| Compound | Space group | Case | Method | Half the trace of the surface stress tensor (tensile positive) [N/m] |
|---|---|---|---|---|
| orthorhombic molybdenum boride Mo2B3(110) surface | Cmcm | Mo-terminated, with Mo and B beneath | r²SCAN | 2.3 |